DFT results

formula  symmetry  theory  result
Ag2 Au1 Bi2 Fr1 K2  C2/m, no. 12  DFT-r2SCAN  cell volume V 547.4 Å³; number of atoms in the cell 16
Mn2Al  Fmmm  PET-OMat-S (machine-learned potential)  volume of the conventional unit cell (12 atoms) 138.0 Å³; volume per atom 11.50 Å³
La3 Ni4 Sc1  Pmm2, no. 25  DFT-r2SCAN  unit cell volume 169.2 Å³; number of atoms in the cell 8; volume per atom 21.15 Å³
C1 P2 Sc2 Zn2  P-6m2, no. 187  DFT-PBE  cell volume 119.6 Å³; number of formula units Z 1; volume per atom 17.09 Å³
Be15 Hf6 Ni8  Fm-3m, no. 225  DFT-PBE  conventional cell volume (116 atoms) 1313 Å³; volume per atom 11.32 Å³
Hf1 In3 Ti2  P-3m1, no. 164  DFT-r2SCAN  cell volume V (Z = 1) 120.9 Å³
Ag2 Bi1 Cu2 Sb1  P-4m2, no. 115  r2SCAN-L  conventional cell volume 123.9 Å³; number of formula units Z 1
Ge1 O8 Sn2 Zr1  I-4, no. 82  DFT-HSE06  unit cell volume 259.3 Å³; number of formula units Z 2; volume per atom 10.80 Å³